Calculated properties

crystal; symmetry; method; result
ScMg4Ag5; P4/mmm; r2SCAN; "Sc 3d electron count per atom (filled states) 1.9; barycentre of the filled part of the Sc 3d band referenced to the Fermi energy -1.73 eV; Ag 4d electron count per atom (filled states) 9.9; barycentre of the filled part of the Ag 4d band referenced to the Fermi energy -5.34 eV"
TiTaWIr; F-43m, #216; r2SCAN; "Ti 3d electron count per atom (filled states) 2.8; barycentre of the filled part of the Ti 3d band referenced to the Fermi energy -2.49 eV; Ta 5d electron count per atom (filled states) 3.9; barycentre of the filled part of the Ta 5d band referenced to the Fermi energy -3.20 eV; W 5d electron count per atom (filled states) 5.3; barycentre of the filled part of the W 5d band referenced to the Fermi energy -2.27 eV"
Sc2InAl; I4/mmm, #139; r2SCAN; "Sc 3d electron count per atom (filled states) 1.9; barycentre of the filled part of the Sc 3d band referenced to the Fermi energy -1.52 eV; In 5s electron count per atom (filled states) 1.1; barycentre of the filled part of the In 5s band referenced to the Fermi energy -6.11 eV; In 5p electron count per atom (filled states) 2.5; barycentre of the filled part of the In 5p band referenced to the Fermi energy -2.59 eV"
Fr3Ag3As2; R-3m, #166; r²SCAN+rVV10; "Ag 4d electron count per atom (filled states) 9.9; silver 4d band centre (filled states only, valence band top at zero) -3.76 eV; As 4s electron count per atom (filled states) 1.8; arsenic 4s band centre (filled states only, valence band top at zero) -9.69 eV; As 4p electron count per atom (filled states) 4.4; arsenic 4p band centre (filled states only, valence band top at zero) -1.19 eV"
Tl6WCl12; R-3, #148; r²SCAN+rVV10; "Tl 6s electron count per atom (filled states) 1.9; thallium 6s band centre (filled states only, valence band top at zero) -3.29 eV; Tl 6p electron count per atom (filled states) 0.9; W 5d electron count per atom (filled states) 4.3; Cl 3p electron count per atom (filled states) 5.3; chlorine 3p band centre (filled states only, valence band top at zero) -2.71 eV"
Y2RhGe; P2_1/m, #11; r2SCAN; "Ge 4p electron count per atom (filled states) 3.1; barycentre of the filled part of the Ge 4p band referenced to the Fermi energy -2.32 eV"
C26H24MnN6O2S2; P-1, #2; r²SCAN+rVV10; "C 2p electron count per atom (filled states) 2.7; carbon 2p band centre (filled states only, valence band top at zero) -5.99 eV; O 2p electron count per atom (filled states) 4.6; oxygen 2p band centre (filled states only, valence band top at zero) -4.56 eV; S 3p electron count per atom (filled states) 4.3; sulfur 3p band centre (filled states only, valence band top at zero) -3.25 eV"
YbSnTeO6; P312, #149; r2SCAN; "O 2p electron count per atom (filled states) 4.8; barycentre of the filled part of the O 2p band referenced to the Fermi energy -5.78 eV"
orthorhombic MoRuP; -; r2SCAN; "Mo 4d electron count per atom (filled states) 5.3; barycentre of the filled part of the Mo 4d band referenced to the Fermi energy -2.82 eV; Ru 4d electron count per atom (filled states) 7.2; barycentre of the filled part of the Ru 4d band referenced to the Fermi energy -3.27 eV; P 3p electron count per atom (filled states) 3.4; barycentre of the filled part of the P 3p band referenced to the Fermi energy -5.67 eV"
Cs2Pb(TeO3)2; R-3m; r2SCAN; "Te 5s electron count per atom (filled states) 1.2; tellurium 5s band centre (filled states only, valence band top at zero) -8.49 eV; Te 5p electron count per atom (filled states) 2.1; tellurium 5p band centre (filled states only, valence band top at zero) -4.14 eV; O 2p electron count per atom (filled states) 5.0; oxygen 2p band centre (filled states only, valence band top at zero) -2.45 eV"
CoNi2Ir8; C2/m, #12; r2SCAN; "Co 3d electron count per atom (filled states) 7.6; barycentre of the filled part of the Co 3d band referenced to the Fermi energy -2.79 eV; Ni 3d electron count per atom (filled states) 8.8; barycentre of the filled part of the Ni 3d band referenced to the Fermi energy -2.10 eV; Ir 5d electron count per atom (filled states) 7.9; barycentre of the filled part of the Ir 5d band referenced to the Fermi energy -3.85 eV"
LaCu2Ge2; P4/nmm, #129; r2SCAN; "Ge 4s electron count per atom (filled states) 1.5; barycentre of the filled part of the Ge 4s band referenced to the Fermi energy -8.59 eV; Ge 4p electron count per atom (filled states) 3.1; barycentre of the filled part of the Ge 4p band referenced to the Fermi energy -2.97 eV"
HfZrGa6; P4/mmm, #123; r2SCAN; "Ga 4p electron count per atom (filled states) 2.0; barycentre of the filled part of the Ga 4p band referenced to the Fermi energy -4.37 eV"
rhombohedral perovskite LaCuO3; -; r2SCAN; "O 2p electron count per atom (filled states) 4.9; oxygen 2p band centre (filled states only, valence band top at zero) -2.76 eV"
Ac3Pa2N5S2; I4/mmm, #139; r2SCAN; "Ac 6d electron count per atom (filled states) 1.2; actinium 6d band centre (filled states only, valence band top at zero) -3.07 eV; Ac 5f electron count per atom (filled states) 0.3; actinium 5f band centre (filled states only, valence band top at zero) -2.63 eV; Pa 6d electron count per atom (filled states) 1.9; protactinium 6d band centre (filled states only, valence band top at zero) -3.50 eV"
YNiGa2Al4; P4/mmm, #123; r2SCAN; "Ga 4p electron count per atom (filled states) 2.5; barycentre of the filled part of the Ga 4p band referenced to the Fermi energy -3.55 eV; Al 3p electron count per atom (filled states) 2.1; barycentre of the filled part of the Al 3p band referenced to the Fermi energy -4.06 eV"